FeSn IMC / r2SCAN / volume change vs. the unreacted elements: -6.70 % / energy of formation ΔE_f: 1.18 kJ/mol / energy above the convex hull of competing phases: 1.18 kJ/mol
Y5In3 (space group I4/mcm) / r2SCAN / energy above the hull (EAH): 0.0 meV/atom / cohesive energy (E_coh): 4.03 eV/atom / DOS at the Fermi level: 0.53 per eV per atom / bare electronic specific heat coefficient γ: 10.08 mJ/(mol K²) / ρ_calc: 5.73 g/cm³
LaAl8 (space group I4/mmm) / r2SCAN / energy above the hull (EAH): 154 meV/atom / cohesive energy (E_coh): 3.69 eV/atom / DOS at the Fermi level: 0.45 per eV per atom / bare electronic specific heat coefficient γ: 9.45 mJ/(mol K²) / ρ_calc: 3.47 g/cm³
magnesium telluride (MgTe) (space group R3m) / PET-OMAD-S (machine-learned potential) / minimum optical phonon frequency ω_min at the Γ point (imaginary modes negative): 32.09 cm^-1 / isotropically averaged linear thermal expansion coefficient (TEC) at 300 K: 1.549 ppm/K / Grüneisen parameter at 300 K: 0.147 / heat capacity at 300 K under constant pressure: 47.04 J/(mol K) / entropy at 298.15 K: 77.60 J/(mol K) [experiment: MgTe (phase not stated): standard entropy = 74.5 J/(mol K) (298 K)]